With DFT (r2SCAN), we obtain for Co2FeMg [Fm-3m] a total spin moment of 5.36 μB/formula unit.
Calculations on LiCaRh4B4 [F222] with DFT (r2SCAN) yield a total spin moment of 0.00 μB/formula unit.
Calculations on Mg2FeCoSi2 [Pmc21] with DFT (r2SCAN) (remark: the magnetic order is undecided) yield a total spin moment of 1.9 μB/formula unit.
With DFT (r2SCAN), we obtain for CoInSn2 [P4/nmm] (remark: the magnetic order is undecided) a total spin moment of 0.00 μB/formula unit.